Simulation summary

RuPdSi4 (P4/mmm, tetragonal); PET-OMat-S (machine-learned potential); cell volume (Z = 1): 93.92 Å³; volume per atom: 15.65 Å³